| Formula | Space group | System | Method | Remark | Result |
|---|---|---|---|---|---|
| rubidium scandium indium sulfide Rb3Sc2InS6 | C2/m, #12 | - | r2SCAN+rVV10 | - | mh* along a 1.1 mₑ; b-axis hole effective mass 1.1 mₑ; out-of-plane hole effective mass (⊥ ab) 6.0 mₑ |
| TbNaSi2O6 | P21/c, #14 | - | DFT (r2SCAN) | - | NN Si–O separation 1.59 Å; NN Tb–O separation 2.23 Å; NN Na–O separation 2.31 Å |
| zirconium tantalum gallium carbide ZrTa2GaC2 | P63mc, #186 | - | SCAN | doubtful: it includes the strain energy of another functional's geometry | formation energy from the elements -0.70 eV/atom |
| P6/mmm YSi2(11-20)/I4/mmm Sr4As2O(001) interface | - | - | r2SCAN+rVV10 | - | minimum atom–atom distance between film and substrate 2.55 Å; interface dipole 0.902 eV |
| IrSnS | P21/c | - | SevenNet-0+D3(BJ) (machine-learned potential) | - | incompressibility 134 GPa |
| green phase CuY2BaO5 | - | - | DFT (r2SCAN) | - | electron DOS effective mass 13 mₑ; effective density of states for electrons at T = 300 K 1.2e+21 cm⁻³; separation between the lowest conduction band and the next one of the same spin 0.00 eV; hole eff. mass 20 mₑ; m*_DOS,h 15 mₑ; 300 K effective density of valence-band states NV 1.5e+21 cm⁻³ |
| intermetallic Ca2Cu15Al2 | R-3m, #166 | - | DFT (r2SCAN) | - | magnitude of e²qQ/h at the Al site 2.09 MHz; maximum aluminum nuclear quadrupole resonance (NQR) frequency 0.626 MHz |
| calcium cadmium oxide CaCdO2 | Pnma, #62 | - | DFT (PBEsol) | doubtful | mean high-frequency relative permittivity 5.260; directionally averaged long-wavelength refractive index 2.293 |
| rubidium silver hydride RbAg2H3 | Immm, #71 | - | hybrid DFT (HSE06) | - | calculated direct gap Eg,dir 2.303 eV |
| intermetallic Y6ScAl2 | C2/m, #12 | - | DFT (r2SCAN) | - | NN Sc–Al separation 2.96 Å; NN Y–Al separation 3.13 Å |
| Ba2Pt2SnSbGe4 | Amm2 | - | DFT (PBEsol) | - | lowest Γ-point phonon frequency excluding acoustic modes (imaginary reported as negative) 64.13 1/cm |
| La2CoZnIn | P4/mmm | - | DFT (r2SCAN) | - | principal component of the electric field gradient at the indium site -15.9 ×10²¹ V/m²; η of the EFG at In 0.00; magnitude of e²qQ/h at the In site 297 MHz; maximum indium nuclear quadrupole resonance (NQR) frequency 49.5 MHz |
| CsTlSiSe3 | P-1 | - | hybrid DFT (HSE06) | - | calculated band gap 2.61 eV |
| Nb16InPbSi6C8 | P-6m2 | - | DFT (r2SCAN) | - | incompressibility 197 GPa |
| grossite Al4CaO7 | - | holes in the valence band | HSE06 + SOC | - | Seebeck coefficient (1e+18 cm⁻³ doping, 900 K) 732 μV/K; Seebeck coefficient (1e+19 cm⁻³ doping, 900 K) 533 μV/K; Seebeck coefficient (1e+20 cm⁻³ doping, 900 K) 334 μV/K; Seebeck coefficient (1e+21 cm⁻³ doping, 900 K) 124 μV/K |
| Co(H2PO4)2·2H2O | P21/c, #14 | - | hybrid DFT (HSE06) | - | calculated smallest direct gap 5.12 eV |